With r2SCAN meta-GGA, we obtain for triclinic Ag3V4O12 [P1] an elastic tensor component C45 of -1.0 GPa, an elastic tensor component C46 of 1.5 GPa and an elastic tensor component C56 of -4.3 GPa.
Calculations on La3NbO7 [Pnma] with r2SCAN meta-GGA yield an E_above_hull of 0.0 meV atom⁻¹, a crystal binding energy relative to isolated atoms of 7.04 eV atom⁻¹ and a ρ of 6.20 g/cm3.